Calculated properties

orthorhombic arsenic pentoxide (As2O5)
functional: r2SCAN meta-GGA
phonon entropy Sph(50 K): 5.6 J/(mol K)
phonon entropy Sph(100 K): 22.4 J/(mol K)
phonon entropy Sph(200 K): 65.8 J/(mol K)
phonon entropy Sph(298 K): 107.8 J/(mol K)
phonon entropy Sph(600 K): 204.4 J/(mol K)
phonon entropy Sph(1000 K): 287.0 J/(mol K)
experiment: standard entropy = 105.4 J/(mol K)

ordered VS₀.₅Se₁.₅ in Pmn2₁, no. 31, +3% biaxial strain in the (001) plane
functional: PBEsol+DMFT
coefficient of the T-linear term in the electronic heat capacity: 22.305 mJ/(mol K²)

Ruddlesden-Popper barium orthostannate (Ba2SnO4) in I4/mmm, no. 139
functional: r2SCAN, quasi-harmonic to first order, at constant pressure, with the electrons' part, if any
Cp(300 K) from r2SCAN: 151.2 J/(mol K)

Pd₃BiAs in Immm, no. 71
functional: r2SCAN meta-GGA
energy above the convex hull: 50 meV atom⁻¹
cohesion energy: 3.78 eV atom⁻¹
total DOS at the Fermi energy: 0.48 per eV per atom
bare Sommerfeld coefficient: 5.60 mJ/(mol K²)
crystallographic density Dx: 10.71 g/cm³
formation energy with SOC: -0.269 eV atom⁻¹

Cu2HgGeSe3S in Cm
functional: r2SCAN meta-GGA
Cv (T = 50 K): 76.0 J/(mol K)
Cv (T = 100 K): 135.2 J/(mol K)
Cv (T = 200 K): 177.6 J/(mol K)
Cv (T = 298 K): 188.8 J/(mol K)
Cv (T = 600 K): 196.8 J/(mol K)
Cv (T = 1000 K): 198.4 J/(mol K)

CuB₃SeS₃ in C2/m, no. 12
functional: r2SCAN, harmonic, at constant volume
CV(298 K) from r2SCAN harmonic phonons: 144.8 J/(mol K)

Y3RuSn2 in Pnma
functional: r2SCAN meta-GGA
energy above the convex hull: 34 meV atom⁻¹
cohesion energy: 4.91 eV atom⁻¹
total DOS at the Fermi energy: 0.64 per eV per atom
bare Sommerfeld coefficient: 9.00 mJ/(mol K²)
crystallographic density Dx: 6.42 g/cm³
formation energy with SOC: -0.714 eV atom⁻¹

vacancy-ordered double perovskite rubidium hexachlorotitanate (Rb2TiCl6) in Fm3̄m, no. 225
functional: r2SCAN+rVV10
Cv (T = 50 K): 91.8 J/(mol K)
Cv (T = 100 K): 153.0 J/(mol K)
Cv (T = 200 K): 198.0 J/(mol K)
Cv (T = 298 K): 211.5 J/(mol K)
Cv (T = 600 K): 221.4 J/(mol K)
Cv (T = 1000 K): 223.2 J/(mol K)

Ti2Cu4Zn3 in P-3m1
functional: r2SCAN meta-GGA
energy above the convex hull: 48 meV atom⁻¹
cohesion energy: 3.40 eV atom⁻¹
total DOS at the Fermi energy: 0.39 per eV per atom
bare Sommerfeld coefficient: 8.28 mJ/(mol K²)
crystallographic density Dx: 7.61 g/cm³

zirconium cobalt (ZrCo) in Pnma, no. 62
functional: r2SCAN meta-GGA
energy above the convex hull: 123 meV atom⁻¹
cohesion energy: 5.40 eV atom⁻¹
total DOS at the Fermi energy: 0.47 per eV per atom
bare Sommerfeld coefficient: 2.22 mJ/(mol K²)
crystallographic density Dx: 7.66 g/cm³
experiment: ZrCo (Pm-3m): density = 7.7 g/cm³

BaAuZn₃ in I4mm, no. 107
functional: r2SCAN meta-GGA
energy above the convex hull: 54 meV atom⁻¹
cohesion energy: 2.35 eV atom⁻¹
total DOS at the Fermi energy: 0.50 per eV per atom
bare Sommerfeld coefficient: 5.95 mJ/(mol K²)
crystallographic density Dx: 7.94 g/cm³
formation energy with SOC: -0.382 eV atom⁻¹

SrLaZn₁₀ in Pmmm, no. 47
functional: r2SCAN meta-GGA
energy above the convex hull: 10 meV atom⁻¹
cohesion energy: 2.00 eV atom⁻¹
total DOS at the Fermi energy: 0.34 per eV per atom
bare Sommerfeld coefficient: 9.6 mJ/(mol K²)
crystallographic density Dx: 6.76 g/cm³

Cu9In4 with Pt on 4 of 36 Cu sites
functional: r2SCAN meta-GGA
volume change on formation from the elements: -9.53 %
ΔHf: -0.114 eV/atom
energy above competing phases: 0.046 eV/atom

Hf2TiAlN in P4/mmm
functional: r2SCAN meta-GGA
energy above the convex hull: 110 meV atom⁻¹
cohesion energy: 6.11 eV atom⁻¹
total DOS at the Fermi energy: 0.29 per eV per atom
bare Sommerfeld coefficient: 3.40 mJ/(mol K²)
crystallographic density Dx: 9.32 g/cm³
formation energy with SOC: -0.954 eV atom⁻¹

MoNi₆Ga in P4/mmm, no. 123
functional: r2SCAN meta-GGA
energy above the convex hull: 21 meV atom⁻¹
cohesion energy: 4.70 eV atom⁻¹
total DOS at the Fermi energy: 0.81 per eV per atom
bare Sommerfeld coefficient: 15.28 mJ/(mol K²)
crystallographic density Dx: 9.50 g/cm³

Y3Co4Al12 in P63/mmc
functional: r2SCAN meta-GGA
energy above the convex hull: 0.0 meV atom⁻¹
cohesion energy: 4.46 eV atom⁻¹
total DOS at the Fermi energy: 0.28 per eV per atom
bare Sommerfeld coefficient: 12.3 mJ/(mol K²)
crystallographic density Dx: 4.64 g/cm³

TiW2B2 in P4/mbm
functional: r2SCAN meta-GGA
energy above the convex hull: 67 meV atom⁻¹
cohesion energy: 7.20 eV atom⁻¹
total DOS at the Fermi energy: 0.19 per eV per atom
bare Sommerfeld coefficient: 2.25 mJ/(mol K²)
crystallographic density Dx: 12.9 g/cm³
formation energy with SOC: -0.582 eV atom⁻¹

TiWS2Te2 in P-6m2, -2% uniaxial strain along [11-20]
functional: PBEsol+DMFT
coefficient of the T-linear term in the electronic heat capacity: 5.760 mJ/(mol K²)

ScPdAgGa in F4̄3m, no. 216
functional: r2SCAN meta-GGA
energy above the convex hull: 100 meV atom⁻¹
cohesion energy: 4.03 eV atom⁻¹
total DOS at the Fermi energy: 0.48 per eV per atom
bare Sommerfeld coefficient: 4.52 mJ/(mol K²)
crystallographic density Dx: 8.18 g/cm³

MgZrMn4 in F-43m
functional: r2SCAN meta-GGA
energy above the convex hull: 71 meV atom⁻¹
cohesion energy: 3.40 eV atom⁻¹
total DOS at the Fermi energy: 0.69 per eV per atom
bare Sommerfeld coefficient: 9.78 mJ/(mol K²)
crystallographic density Dx: 5.62 g/cm³

γ-MoC in P-6m2
functional: r2SCAN meta-GGA
gravimetric heat capacity (T = 300 K): 0.327 kJ/(kg K)
electronic part of the specific heat: 0.2 J/(mol K)

AgBi₂Se₄ in C2/m, no. 12
functional: r2SCAN+rVV10
energy above the convex hull: 71 meV atom⁻¹
cohesion energy: 3.00 eV atom⁻¹
total DOS at the Fermi energy: 0.67 per eV per atom
bare Sommerfeld coefficient: 11.13 mJ/(mol K²)
crystallographic density Dx: 7.33 g/cm³
formation energy with SOC: -0.203 eV atom⁻¹

CaPt₂ZnGa in I4̄m2, no. 119
functional: r2SCAN meta-GGA
energy above the convex hull: 49 meV atom⁻¹
cohesion energy: 4.39 eV atom⁻¹
total DOS at the Fermi energy: 0.36 per eV per atom
bare Sommerfeld coefficient: 4.25 mJ/(mol K²)
crystallographic density Dx: 10.03 g/cm³
formation energy with SOC: -0.809 eV atom⁻¹

Ca₅AgZn₂ in I4/mcm, no. 140
functional: r2SCAN meta-GGA
energy above the convex hull: 0.0 meV atom⁻¹
cohesion energy: 2.25 eV atom⁻¹
total DOS at the Fermi energy: 0.78 per eV per atom
bare Sommerfeld coefficient: 14.80 mJ/(mol K²)
crystallographic density Dx: 3.11 g/cm³